Computed values

Q: What does DFT-r2SCAN give for Pd3PtCu2Al2 in Fmm2?
A: The mean bond length at the Pd site for 12-fold coordination is 2.703 angstrom.